Simulation summary

1. LaZn9Al2 (space group I41/amd): r²SCAN formation energy -0.23 eV per atom
2. Cu3RuO4 (copper ruthenium oxide) (space group P-1): r²SCAN density ρ 6.49 g/cc, ΔE vs. competing phases 69 meV per atom, atomization energy per atom 4.43 eV per atom, density of states at the Fermi level 0.12 per eV per atom
3. K2Zn3(SeO3)4 (space group C2/c), for T = 300 K: r²SCAN κph ∥ a 0.52 W/(m K), b-axis lattice thermal conductivity 0.76 W/(m K), phonon thermal conductivity parallel to c 0.77 W/(m K)
4. Fr2NaPmCl6 (francium sodium promethium chloride) (space group Fm-3m): r2SCAN+rVV10 conduction-band density-of-states effective mass 4.1 mₑ, effective density of states in the conduction band at 300 K 2.1e+20 cm⁻³, energy separation between the two lowest conduction bands 0.00 eV, mh 2.6 mₑ, valence band DOS mass 9.8 mₑ, 300 K effective density of valence-band states NV 7.7e+20 cm⁻³
5. UNi2In (space group Fm-3m): r²SCAN volume-normalised absorption cross-section of a small spherical particle in water over 400–700 nm 19 μm²/μm³, volume-normalised absorption cross-section of a small spherical particle in water over 700–1350 nm 6.2 μm²/μm³
6. ThHfTa2N6 (thorium hafnium tantalum nitride) (space group Pmc21): r²SCAN density ρ 11.56 g/cc, atomization energy per atom 7.26 eV per atom
7. Ru-Pt compound Ru4Pt (space group P63/mmc), gold incorporated on the platinum sublattice (AuPt), x_Au = 16.7%: OFR2 density of electronic states g(E) within roughly 0.4 eV on either side of the Fermi level 0.948 states/eV per atom
8. CsTl2Mn3Cl9 (cesium thallium manganese chloride) (space group R-3m): r2SCAN+U+rVV10 absolute value of the spin moment μS at the Mn site (SOC included) 4.43 Bohr magnetons
9. Hf4NSe5 (space group C2/m): r²SCAN DOS at the Fermi level (SOC included) 0.27 per eV per atom
10. MgCuAs2 (magnesium copper arsenide) (space group Fmmm): r²SCAN density ρ 5.47 g/cc
11. 1T-hafnium(IV) telluride (space group P-3m1): r2SCAN+rVV10 atomization energy per atom 4.88 eV per atom
12. Hf-Ni-Ag-Hg compound Hf2Ni8AgHg (space group P-4m2), superlattice, 1/1 stacking: mBEEF density of electronic states g(E) within roughly 0.4 eV on either side of the Fermi level 0.671 states/eV per atom
13. Na-Ti-Hg compound NaTiHg (space group Pmmn): r²SCAN density ρ 6.70 g/cc, ΔE vs. competing phases 57 meV per atom, atomization energy per atom 2.21 eV per atom, density of states at the Fermi level 0.64 per eV per atom
14. NaCaCu2O4 (sodium calcium copper oxide) (space group I4/mmm): r²SCAN rigidity modulus 69 GPa, modulus of elasticity in tension 175 GPa
15. Sc3Sn4 (space group Cmcm): r²SCAN DOS at the Fermi level (SOC included) 0.40 per eV per atom
16. Ti3C2N (space group P-3m1), +2.4% uniaxial deformation along [1-100], cell otherwise fixed: PBEsol wavenumber of the lowest-lying optical phonon at the Brillouin zone centre (negative if imaginary) 178.3 cm⁻¹
17. kermesite (antimony oxysulfide), sulfur-on-oxygen antisite defect (SO), most favourable growth environment for this defect, position 2i, (x, y, z) = (0.07, 0.91, 0.07): r2SCAN+rVV10 with HSE06 band edges (remark: further charges may be stable) defect formation energy at the valence band maximum (q = -2) 5.48 eV
18. Mg-La-Y compound Mg5La4Y (space group P4/mmm), (101) slab, 11.4 Å thick: BLYP (remark: doubtful: it includes the strain energy of another functional's geometry) surface energy γ 0.76 J/m2
19. La2CdSi2 (lanthanum cadmium silicide) (space group P4/mbm): r²SCAN plasma frequency 2.45 eV, r.m.s. Fermi speed 3.74 ×10⁵ m/s, ρ0λ product 32.7 ×10⁻¹⁶ Ω m², lowest plasma frequency ωp 2.43 eV, largest principal plasma frequency 2.47 eV, resistivity × MFP along the best axis 29.1 ×10⁻¹⁶ Ω m²
20. Rh-Ir compound Rh2Ir (space group I4/mmm): r²SCAN real part of the dielectric constant at a wavelength of 633 nm -35, Im(ε) at 633 nm 39
21. LaCu2(0001) deposited on Ta2O5(100): r2SCAN+rVV10 with HSE06 band edges (remark: this method failed a lab check: a barrier's change between two metals on one substrate) n-type SBH 0.36 eV, p-type SBH 4.33 eV
22. ZnIn2SnP4 (space group I-42m): r2SCAN+SOC intrinsic Seebeck coefficient along the a axis at 600 K -560 uV/K, intrinsic Seebeck coefficient along the a axis at 900 K -332 uV/K, intrinsic Scc(600 K) -539 uV/K, intrinsic Scc(900 K) -292 uV/K
23. FeScGaAlN4 (space group P3m1): r²SCAN density ρ 4.69 g/cc, ΔE vs. competing phases 89 meV per atom
24. silver hexafluoroantimonate(V) (AgSbF6) (space group R-3): SevenNet-l3i5 (machine-learned potential) wavenumber of the lowest-lying optical phonon at the Brillouin zone centre (negative if imaginary) 49.53 cm⁻¹
25. chalcopyrite beryllium silicon nitride, hydrogen interstitial (H_i): r2SCAN with HSE06 band edges (+/-) level relative to the valence band maximum 3.75 eV, (+/-) level's depth below the conduction band minimum 1.12 eV
26. zinc-blende ZnTe, interstitial tellurium (Te_i): HSE06 (+/0) level relative to the valence band maximum 0.35 eV, (+/0) level's depth below the conduction band minimum 1.97 eV
27. Rb2Li5B7O14 (space group Ama2): r²SCAN ΔE_hull 0.0 meV per atom, atomization energy per atom 5.83 eV per atom, density ρ 2.75 g/cc
28. titanium(II) bromide (TiBr2) (space group P-3m1): vdW-DF-cx formation energy -1.11 eV per atom; vs experimental value: formation enthalpy = -407 kJ/mol, or -1.41 eV/atom (298 K)
29. Ca-Mg-Al compound CaMg3Al2 (space group C2/m): r²SCAN number of 3p electrons per aluminum atom in filled states 3.3, occupied Al 3p band centre relative to EF -2.05 eV
30. chalcopyrite CuBS2: r²SCAN density ρ 4.09 g/cc, ΔE vs. competing phases -16 meV per atom, atomization energy per atom 4.44 eV per atom
31. YNb2O6 (space group C2/m): PBEsol (remark: without LO-TO splitting) highest optical phonon frequency at Γ 774 cm⁻¹
32. Cu2MnSiS4 (space group I-42m): r2SCAN and PBEsol+U largest thickness-shear coupling k² 0.9 %, maximum effective transverse piezoelectric coefficient e31,f 0.22 C m⁻², (e31,f²/ε)_max 0.61 GPa